Computed values

orthorhombic Ba3 Bi2 S1 Sr1 (space group Immm)
functional: r2SCAN+rVV10
volume of the conventional unit cell (14 atoms): 588.4 Å³

LiCu2P2 (space group I4/mmm)
functional: r2SCAN meta-GGA
volume of the conventional unit cell: 141.0 Å³
number of atoms in the cell: 10

monoclinic Al1 Hf2 N4 Y3 (space group Cm)
functional: rVV10
volume of the conventional unit cell (20 atoms): 317.7 Å³

monoclinic Na1 Rb1 S4 Sb2 (space group C2)
functional: GGA-PBEsol
volume of the conventional unit cell: 449.0 Å³
number of atoms in the cell: 16

tetragonal Cd1 Cu1 Se4 Ti1 (space group I-4)
functional: GGA-PBEsol
volume of the conventional unit cell (14 atoms): 342.3 Å³

Y2WO6 (space group P212121)
functional: r2SCAN meta-GGA
volume of the conventional unit cell (Z = 4): 468.0 Å³
volume per atom: 13.00 Å³

rhombohedral Pt6 Ta7 (space group R-3m)
functional: HSE12s
volume of the conventional unit cell (hexagonal axes): 646.5 Å³
number of formula units Z: 3

monoclinic Rb1 Ru1 S2 (space group C2/c)
functional: r2SCAN meta-GGA
volume of the conventional unit cell (16 atoms): 419.5 Å³

cubic Cd1 Ga2 Na1 (space group Fm-3m)
functional: MACE-MPA-0 (machine-learned potential)
volume of the conventional unit cell: 346.5 Å³
number of formula units Z: 4
volume per atom: 21.66 Å³

Zn2As (space group P4/nmm)
functional: r2SCAN meta-GGA
volume of the conventional unit cell (6 atoms): 104.6 Å³
volume per atom: 17.43 Å³

orthorhombic Eu1 Hf1 S3 (space group Pnma)
functional: PET-OMat-S (machine-learned potential)
volume of the conventional unit cell: 454.5 Å³
number of formula units Z: 4

MnRuAs (space group P-62m)
functional: r2SCAN meta-GGA
volume of the conventional unit cell (Z = 3): 132.8 Å³
volume per atom: 14.76 Å³

filled skutterudite EuOs4Sb12
functional: PBE+D3
volume of the conventional unit cell: 810.6 Å³
number of formula units Z: 2

rhombohedral Bi1 Br6 In1 Rb2 (space group R3)
functional: r2SCAN meta-GGA
volume of the conventional unit cell (hexagonal axes): 1205 Å³
number of formula units Z: 3
volume per atom: 40.16 Å³

monoclinic Ag2 S5 Sr2 Zr1 (space group C2/m)
functional: PET-MAD-S 1.6 (machine-learned potential)
volume of the conventional unit cell (Z = 2): 451.7 Å³

La3Sb (space group Pm-3m)
functional: PET-OMAD-S (machine-learned potential)
volume of the conventional unit cell: 118.7 Å³
number of atoms in the cell: 4

monoclinic Co5 Ni10 Os1 Te32 (space group C2/m)
functional: r2SCAN meta-GGA
volume of the conventional unit cell (Z = 2): 2268 Å³

tetragonal Bi1 Cs1 O6 Zr2 (space group P4/mmm)
functional: GGA-PBE
volume of the conventional unit cell: 187.2 Å³
number of formula units Z: 1
volume per atom: 18.72 Å³

orthorhombic Al3 B10 Li2 (space group Cmmm)
functional: GGA-PBE
volume of the conventional unit cell: 252.9 Å³
number of formula units Z: 2

rhombohedral Nb2 W3 (space group R-3m)
functional: GGA-PBEsol
volume of the conventional unit cell (hexagonal axes): 244.2 Å³
number of atoms in the cell: 15
volume per atom: 16.28 Å³

rhombohedral Al1 Bi1 O3 (space group R3m)
functional: revPBE
volume of the conventional unit cell (hexagonal axes): 178.9 Å³
number of atoms in the cell: 15

orthorhombic Ag1 S1 Se2 Ta1 (space group Cmc2_1)
functional: r2SCAN meta-GGA
volume of the conventional unit cell: 410.5 Å³
number of atoms in the cell: 20

orthorhombic Co3 Ge5 Y2 (space group Ibam)
functional: r2SCAN meta-GGA
volume of the conventional unit cell (40 atoms): 644.0 Å³

orthorhombic Hf2 Pt3 (space group Cmcm)
functional: r2SCAN meta-GGA
volume of the conventional unit cell (Z = 4): 352.0 Å³